Calculated properties

| Compound | Symmetry | System | Theory | Copper interstitial migration energy along the most favorable pathway [eV] |
|---|---|---|---|---|
| Lu2V2Si3O12 | I4_1/acd | ion: Cu, by: interstitial, directions: 1 | r2SCAN+U+rVV10 (on a learned potential's structures, which DFT didn't relax again where its forces were small, with any size correction from that potential's own relaxations) | 4.01 |